At the r2SCAN+rVV10 level, alpha-HNaO shows an exfoliation energy of 19.4 meV/Å².
According to r2SCAN+rVV10, monoclinic C<sub>4</sub>H<sub>8</sub>ClCuOS (P2<sub>1</sub>/c, monoclinic) has an exfoliation energy of 15.3 meV/Å², an exfoliation energy of 17 meV/atom, a layer ionisation energy of 5.12 eV, a layer electron affinity of 1.65 eV and a layer thickness between outermost nuclei of 9.02 Å.
According to r2SCAN+rVV10, triclinic O<sub>13</sub>Te<sub>5</sub>Yb<sub>2</sub> (P-1, triclinic) has an exfoliation energy of 48.9 meV/Å², an exfoliation energy of 69 meV/atom and a layer ionisation energy of 5.68 eV.
According to r2SCAN+U+rVV10, orthorhombic Br<sub>2</sub>FTi (Immm, orthorhombic) has an exfoliation energy of 13.3 meV/Å², an exfoliation energy of 48 meV/atom, a layer ionisation energy of 6.61 eV and a layer electron affinity of 4.90 eV.
At the r2SCAN+rVV10 level, tetragonal AsSiTe<sub>2</sub>Zr<sub>2</sub> (P-4m2, tetragonal) shows an exfoliation energy of 25.7 meV/Å², an exfoliation energy of 60 meV/atom, a layer states at Fermi level of 0.23 per eV per atom, a layer work function of 4.64 eV and a layer thickness between outermost nuclei of 6.93 Å.
According to r2SCAN+rVV10, MgAl2S4 (R-3m) has an exfoliation energy of 15.1 meV/Å², an exfoliation energy of 25 meV/atom, a layer ionisation energy of 5.60 eV and a layer electron affinity of 3.07 eV.
At the r2SCAN+rVV10 level, monoclinic GaS (C2/m, monoclinic) shows an exfoliation energy of 15.0 meV/Å², an exfoliation energy of 48 meV/atom, a layer ionisation energy of 6.22 eV and a layer electron affinity of 3.36 eV.
At the r2SCAN+rVV10 level, tetragonal HLiO (P4/nmm, tetragonal) shows an exfoliation energy of 20.1 meV/Å², an exfoliation energy of 41 meV/atom, a layer ionisation energy of 5.44 eV, a layer electron affinity of 0.75 eV and a layer thickness between outermost nuclei of 3.59 Å.
At the r2SCAN+rVV10 level, HgGeBr4 (C2/m) shows an exfoliation energy of 12.8 meV/Å², an exfoliation energy of 60 meV/atom and an exfoliation energy from a better stacking of 13.1 meV/Å².
At the r2SCAN+rVV10 level, 2H-Se<sub>2</sub>V (P6<sub>3</sub>/mmc, hexagonal) shows an exfoliation energy of 21.6 meV/Å².
According to r2SCAN+rVV10, orthorhombic ClNiS (Pmmn, orthorhombic) has an exfoliation energy of 18.5 meV/Å², an exfoliation energy of 48 meV/atom, a layer states at Fermi level of 0.39 per eV per atom, a layer work function of 6.06 eV and a layer thickness between outermost nuclei of 4.92 Å.
At the r2SCAN+D3 level, rhombohedral Cl<sub>6</sub>HfLi<sub>2</sub> (R-3, rhombohedral) shows an exfoliation energy of 12.1 meV/Å².
At the r2SCAN+rVV10 level, monoclinic CaHAsO<sub>4</sub>·2H<sub>2</sub>O (Cc, monoclinic) shows an exfoliation energy of 40.2 meV/Å², an exfoliation energy of 51 meV/atom, an exfoliation energy without relaxing the layer of 62.1 meV/Å² and a layer ionisation energy of 6.78 eV.
At the r2SCAN+rVV10 level, Tl2CN2 (P-1) shows an exfoliation energy of 21.7 meV/Å² and an exfoliation energy without the dispersion term of 7.1 meV/Å².
At the r2SCAN+rVV10 level, monoclinic MnPt<sub>2</sub>Se<sub>6</sub> (C2/m, monoclinic) shows an exfoliation energy of 21.0 meV/Å².
At the r2SCAN+rVV10 level, Y(SH)2Cl (P21/m) shows an exfoliation energy of 19.5 meV/Å², an exfoliation energy of 50 meV/atom, a layer ionisation energy of 5.99 eV, a layer electron affinity of 3.10 eV and a layer thickness between outermost nuclei of 5.47 Å.